Calculated properties

| crystal | space group | system | theory | result |
|---|---|---|---|---|
| TmTl(110) [Pm-3m]/Sc2Si2O7(110) [C2/m] junction | - | - | r²SCAN+rVV10 | shortest distance across the interface 2.17 Å; interface dipole barrier 0.58 eV |
| Ge1 Mg1 N2 | Cm | temperature: 300 K | r²SCAN | κ_lat 62 W/mK; κ_lat without phonon-isotope scattering 70 W/mK; polycrystalline lattice thermal conductivity (100 nm grain size) 26 W/mK; phonon thermal diffusivity 26 mm²/s; isochoric heat capacity per unit volume 2.41 MJ/(m³ K); C_v-weighted anharmonic phonon linewidth as % of frequency 0.41 |